tetragonal ZrCo2P2 in I4/mmm, No. 139 | DFT (PBEsol) | transverse wave speed cT in a polycrystalline solid: 3.928 km/s | θD^el: 562.5 K
ScHf2Zr2 in C2/m | PET-OMAD-S (machine-learned potential) | transverse wave speed cT in a polycrystalline solid: 1.783 km/s | θD^el: 213.3 K